DFT results

Crystal  Space group  Case  Functional  Remark  Result  measured
Cd1 Cu2 S3 Se1 Si1  Cm, #8  absolute temperature 300 K  r2SCAN  -  lattice thermal conductivity κ_L 3.9 W/m-K; isotopically pure κ_ph 3.9 W/m-K; lattice thermal conductivity including grain-boundary scattering (100 nm grains) 1.7 W/m-K; lattice thermal diffusivity (D_lat) 2.1 mm²/s; volumetric specific heat at constant volume 1.87 MJ/(m³ K); mode-heat-capacity-weighted average anharmonic linewidth as a percentage of frequency 3.2  -
Bi1 Lu1 O3  Pnma, #62  absolute temperature 600 K  r2SCAN  -  lattice thermal conductivity along the a axis 2.4 W/m-K; lattice contribution to the b-axis thermal conductivity 2.4 W/m-K; c-axis lattice thermal conductivity 2.7 W/m-K  -
Ca2V2O7  P-1  at 300 K  r2SCAN  -  lattice thermal conductivity κ_L 2.5 W/m-K; isotopically pure κ_ph 2.5 W/m-K; lattice thermal conductivity including grain-boundary scattering (100 nm grains) 2.1 W/m-K; lattice thermal diffusivity (D_lat) 1.0 mm²/s; volumetric specific heat at constant volume 2.34 MJ/(m³ K); mode-heat-capacity-weighted average anharmonic linewidth as a percentage of frequency 3.4  -
gamma-Cu2V2O7  -  absolute temperature 600 K  r2SCAN  -  lattice thermal conductivity κ_L 1.8 W/m-K; isotopically pure κ_ph 1.8 W/m-K; lattice thermal conductivity including grain-boundary scattering (100 nm grains) 1.6 W/m-K; lattice thermal diffusivity (D_lat) 0.58 mm²/s; volumetric specific heat at constant volume 3.10 MJ/(m³ K); mode-heat-capacity-weighted average anharmonic linewidth as a percentage of frequency 7.0  -
Ag1 Ga1 Se4 Si1  I-4, #82  absolute temperature 300 K  r2SCAN+rVV10  -  lattice thermal conductivity κ_L 2.1 W/m-K; isotopically pure κ_ph 2.1 W/m-K; lattice thermal conductivity including grain-boundary scattering (100 nm grains) 1.3 W/m-K; lattice thermal diffusivity (D_lat) 1.4 mm²/s; volumetric specific heat at constant volume 1.54 MJ/(m³ K); mode-heat-capacity-weighted average anharmonic linewidth as a percentage of frequency 2.4  -
Al1 Ga1 Mg1 Se1 Te3  P1, #1  absolute temperature 300 K  r2SCAN+rVV10  -  lattice thermal conductivity along the a axis 4.8 W/m-K; lattice contribution to the b-axis thermal conductivity 4.8 W/m-K; c-axis lattice thermal conductivity 6.1 W/m-K  -
low-temperature 2H-BaMnO3  -  absolute temperature 300 K  r2SCAN+U  -  lattice thermal conductivity along the a axis 2.3 W/m-K; lattice contribution to the b-axis thermal conductivity 2.3 W/m-K; c-axis lattice thermal conductivity 33 W/m-K  -
O3 V2  P-1, #2  absolute temperature 600 K  r2SCAN+U  -  lattice thermal conductivity along the a axis 8.3 W/m-K; lattice contribution to the b-axis thermal conductivity 6.6 W/m-K; c-axis lattice thermal conductivity 5.9 W/m-K  -
F1 O4 P1 W1  C2/c, #15  absolute temperature 600 K  r2SCAN+U  -  lattice thermal conductivity κ_L 1.8 W/m-K; isotopically pure κ_ph 1.8 W/m-K; lattice thermal conductivity including grain-boundary scattering (100 nm grains) 1.7 W/m-K; lattice thermal diffusivity (D_lat) 0.68 mm²/s; volumetric specific heat at constant volume 2.69 MJ/(m³ K); mode-heat-capacity-weighted average anharmonic linewidth as a percentage of frequency 5.5  -
Al1 Bi1 Se5 Sr2  Cmc2_1, #36  absolute temperature 300 K  r2SCAN+rVV10  -  lattice thermal conductivity along the a axis 2.2 W/m-K; lattice contribution to the b-axis thermal conductivity 0.80 W/m-K; c-axis lattice thermal conductivity 0.92 W/m-K  -
ZnGaAlS4  I-4  at 600 K  r2SCAN  -  lattice thermal conductivity along the a axis 5.5 W/m-K; lattice contribution to the b-axis thermal conductivity 5.5 W/m-K; c-axis lattice thermal conductivity 7.0 W/m-K  -
Co3Sb4O6F6  R3  at 300 K  r2SCAN+U  -  lattice thermal conductivity κ_L 1.4 W/m-K; isotopically pure κ_ph 1.4 W/m-K; lattice thermal conductivity including grain-boundary scattering (100 nm grains) 1.3 W/m-K; lattice thermal diffusivity (D_lat) 0.57 mm²/s; volumetric specific heat at constant volume 2.42 MJ/(m³ K); mode-heat-capacity-weighted average anharmonic linewidth as a percentage of frequency 3.9  -
P3 Zn1  Pmmn, #59  absolute temperature 300 K  r2SCAN  metallic, and in good metals electrons carry most of the heat; the lattice part leaves out scattering by electrons, so may be too high  lattice thermal conductivity along the a axis 13 W/m-K; lattice contribution to the b-axis thermal conductivity 15 W/m-K; c-axis lattice thermal conductivity 11 W/m-K  -
As3 Mg2 P1 Si2  C2, #5  absolute temperature 600 K  r2SCAN  -  lattice thermal conductivity along the a axis 8.1 W/m-K; lattice contribution to the b-axis thermal conductivity 7.6 W/m-K; c-axis lattice thermal conductivity 7.9 W/m-K  -
Ca1 Mg14 Ni1 O16  Pmmm, #47  absolute temperature 300 K  r2SCAN+U  -  lattice thermal conductivity along the a axis 23 W/m-K; lattice contribution to the b-axis thermal conductivity 23 W/m-K; c-axis lattice thermal conductivity 24 W/m-K  -
Cr2VSe4  C2/m  at 300 K  r2SCAN  -  lattice thermal conductivity κ_L 8.7 W/m-K; isotopically pure κ_ph 9.0 W/m-K; lattice thermal conductivity including grain-boundary scattering (100 nm grains) 5.7 W/m-K; lattice thermal diffusivity (D_lat) 4.4 mm²/s; volumetric specific heat at constant volume 1.97 MJ/(m³ K); mode-heat-capacity-weighted average anharmonic linewidth as a percentage of frequency 0.67  -
As2 O8 Zn3  P2_1/c, #14  absolute temperature 300 K  r2SCAN  -  lattice thermal conductivity along the a axis 1.6 W/m-K; lattice contribution to the b-axis thermal conductivity 0.92 W/m-K; c-axis lattice thermal conductivity 1.2 W/m-K  -
As2 Ca1 Mg2  P-3m1, #164  absolute temperature 600 K  r2SCAN  -  lattice thermal conductivity along the a axis 3.4 W/m-K; lattice contribution to the b-axis thermal conductivity 3.4 W/m-K; c-axis lattice thermal conductivity 2.9 W/m-K  -
B2 Hg3 O6  R-3c, #167  absolute temperature 300 K  r2SCAN+rVV10  -  lattice thermal conductivity κ_L 2.1 W/m-K; isotopically pure κ_ph 2.1 W/m-K; lattice thermal conductivity including grain-boundary scattering (100 nm grains) 1.7 W/m-K; lattice thermal diffusivity (D_lat) 0.97 mm²/s; volumetric specific heat at constant volume 2.14 MJ/(m³ K); mode-heat-capacity-weighted average anharmonic linewidth as a percentage of frequency 2.7  -
Gd2Ti4O11  C2/c  at 600 K  r2SCAN  -  lattice thermal conductivity κ_L 2.0 W/m-K; isotopically pure κ_ph 2.0 W/m-K; lattice thermal conductivity including grain-boundary scattering (100 nm grains) 1.8 W/m-K; lattice thermal diffusivity (D_lat) 0.62 mm²/s; volumetric specific heat at constant volume 3.21 MJ/(m³ K); mode-heat-capacity-weighted average anharmonic linewidth as a percentage of frequency 6.6  -
Zn4TeSe2S  I-42m  at 600 K  r2SCAN  -  lattice thermal conductivity κ_L 5.6 W/m-K; isotopically pure κ_ph 5.6 W/m-K; lattice thermal conductivity including grain-boundary scattering (100 nm grains) 3.1 W/m-K; lattice thermal diffusivity (D_lat) 3.2 mm²/s; volumetric specific heat at constant volume 1.76 MJ/(m³ K); mode-heat-capacity-weighted average anharmonic linewidth as a percentage of frequency 3.1  -
Hg2 Mg1 S3  Cmc2_1, #36  absolute temperature 300 K  r2SCAN+rVV10  -  lattice thermal conductivity κ_L 0.65 W/m-K; isotopically pure κ_ph 0.66 W/m-K; lattice thermal conductivity including grain-boundary scattering (100 nm grains) 0.51 W/m-K; lattice thermal diffusivity (D_lat) 0.42 mm²/s; volumetric specific heat at constant volume 1.55 MJ/(m³ K); mode-heat-capacity-weighted average anharmonic linewidth as a percentage of frequency 5.6  -
Cs1 Nb1 O3  P2_1/c, #14  absolute temperature 300 K  r2SCAN  -  lattice thermal conductivity along the a axis 1.4 W/m-K; lattice contribution to the b-axis thermal conductivity 0.56 W/m-K; c-axis lattice thermal conductivity 0.52 W/m-K  -
Na3 O4 Ru1  C2/m, #12  absolute temperature 600 K  r2SCAN  -  lattice thermal conductivity κ_L 1.3 W/m-K; isotopically pure κ_ph 1.3 W/m-K; lattice thermal conductivity including grain-boundary scattering (100 nm grains) 1.2 W/m-K; lattice thermal diffusivity (D_lat) 0.39 mm²/s; volumetric specific heat at constant volume 3.34 MJ/(m³ K); mode-heat-capacity-weighted average anharmonic linewidth as a percentage of frequency 8.0  -
BaZn2Si2O7  Cmcm  at 600 K  r2SCAN  -  lattice thermal conductivity κ_L 1.6 W/m-K; isotopically pure κ_ph 1.6 W/m-K; lattice thermal conductivity including grain-boundary scattering (100 nm grains) 1.4 W/m-K; lattice thermal diffusivity (D_lat) 0.60 mm²/s; volumetric specific heat at constant volume 2.63 MJ/(m³ K); mode-heat-capacity-weighted average anharmonic linewidth as a percentage of frequency 5.3  -
Hf1 Ni1 O6 Pt1  P4_2nm, #102  absolute temperature 600 K  r2SCAN+U  -  lattice thermal conductivity κ_L 3.2 W/m-K; isotopically pure κ_ph 3.2 W/m-K; lattice thermal conductivity including grain-boundary scattering (100 nm grains) 2.5 W/m-K; lattice thermal diffusivity (D_lat) 0.94 mm²/s; volumetric specific heat at constant volume 3.42 MJ/(m³ K); mode-heat-capacity-weighted average anharmonic linewidth as a percentage of frequency 3.3  -
B-V2O5  C2/c  at 300 K  r2SCAN  -  lattice thermal conductivity κ_L 6.9 W/m-K; isotopically pure κ_ph 6.9 W/m-K; lattice thermal conductivity including grain-boundary scattering (100 nm grains) 5.4 W/m-K; lattice thermal diffusivity (D_lat) 2.4 mm²/s; volumetric specific heat at constant volume 2.88 MJ/(m³ K); mode-heat-capacity-weighted average anharmonic linewidth as a percentage of frequency 2.2  V2O5 (Pmmn): thermal conductivity = 4.4 W/(m K) (298 K)
N1 Sb1 Sr3  P6_3/mmc, #194  absolute temperature 600 K  r2SCAN+rVV10  -  lattice thermal conductivity κ_L 1.4 W/m-K; isotopically pure κ_ph 1.4 W/m-K; lattice thermal conductivity including grain-boundary scattering (100 nm grains) 1.3 W/m-K; lattice thermal diffusivity (D_lat) 0.98 mm²/s; volumetric specific heat at constant volume 1.44 MJ/(m³ K); mode-heat-capacity-weighted average anharmonic linewidth as a percentage of frequency 6.3  -
Ba1 Ga1 Nd1 O4  P2_12_12_1, #19  absolute temperature 600 K  r2SCAN  -  lattice thermal conductivity κ_L 1.6 W/m-K; isotopically pure κ_ph 1.6 W/m-K; lattice thermal conductivity including grain-boundary scattering (100 nm grains) 1.4 W/m-K; lattice thermal diffusivity (D_lat) 0.62 mm²/s; volumetric specific heat at constant volume 2.65 MJ/(m³ K); mode-heat-capacity-weighted average anharmonic linewidth as a percentage of frequency 6.0  -
TaO(PO4)  P4/n  at 600 K  r2SCAN  -  lattice thermal conductivity along the a axis 5.8 W/m-K; lattice contribution to the b-axis thermal conductivity 5.8 W/m-K; c-axis lattice thermal conductivity 4.9 W/m-K  -
Fe1 O6 Sb1 Zn2  R3, #146  absolute temperature 300 K  r2SCAN+U  -  lattice thermal conductivity κ_L 5.9 W/m-K; isotopically pure κ_ph 5.9 W/m-K; lattice thermal conductivity including grain-boundary scattering (100 nm grains) 3.7 W/m-K; lattice thermal diffusivity (D_lat) 1.9 mm²/s; volumetric specific heat at constant volume 3.01 MJ/(m³ K); mode-heat-capacity-weighted average anharmonic linewidth as a percentage of frequency 2.6  -
wurtzite GaSb  P63mc  at 600 K  r2SCAN+rVV10  -  lattice thermal conductivity κ_L 12 W/m-K; isotopically pure κ_ph 12 W/m-K; lattice thermal conductivity including grain-boundary scattering (100 nm grains) 5.8 W/m-K; lattice thermal diffusivity (D_lat) 8.4 mm²/s; volumetric specific heat at constant volume 1.44 MJ/(m³ K); mode-heat-capacity-weighted average anharmonic linewidth as a percentage of frequency 1.3  -